Simulation summary

crystal & symmetry & theory & result \\
\hline
monoclinic La₂MnZrS₆ & No. 14 & DFT-r2SCAN & rms displacement along one axis at 0 K (La) 0.039 Å; rms displacement along one axis at 0 K (Mn) 0.051 Å; rms displacement along one axis at 0 K (Zr) 0.039 Å; rms displacement along one axis at 0 K (S) 0.053 Å \\
cubic Th₃P₄ & No. 220 & DFT-r2SCAN & rms displacement along one axis at 0 K (Th) 0.029 Å; rms displacement along one axis at 0 K (P) 0.049 Å \\
rhombohedral Gd₃InO₆ & No. 148 & DFT-r2SCAN & rms displacement along one axis at 0 K (Gd) 0.030 Å; rms displacement along one axis at 0 K (In) 0.032 Å; rms displacement along one axis at 0 K (O) 0.056 Å \\
monoclinic NiFe₂(PO₄)₂ & No. 14 & r2SCAN+U & rms displacement along one axis at 0 K (Ni) 0.041 Å; rms displacement along one axis at 0 K (Fe) 0.043 Å; rms displacement along one axis at 0 K (P) 0.040 Å; rms displacement along one axis at 0 K (O) 0.056 Å \\
cubic ordered In₀.₇₅Ga₀.₂₅P & No. 215 & DFT-r2SCAN & rms displacement along one axis at 0 K (In) 0.040 Å; rms displacement along one axis at 0 K (Ga) 0.044 Å; rms displacement along one axis at 0 K (P) 0.048 Å \\
rhombohedral CsCa(NO₂)₃ & No. 146 & DFT-r2SCAN & rms displacement along one axis at 0 K (Cs) 0.048 Å; rms displacement along one axis at 0 K (Ca) 0.052 Å; rms displacement along one axis at 0 K (N) 0.070 Å; rms displacement along one axis at 0 K (O) 0.079 Å \\
Ca5Ga6O14 & Cmc21 & DFT-r2SCAN & rms displacement along one axis at 0 K (Ca) 0.050 Å; rms displacement along one axis at 0 K (Ga) 0.038 Å; rms displacement along one axis at 0 K (O) 0.059 Å \\
orthorhombic GeP₂ & No. 55 & r2SCAN+rVV10 & rms displacement along one axis at 0 K (Ge) 0.042 Å; rms displacement along one axis at 0 K (P) 0.051 Å \\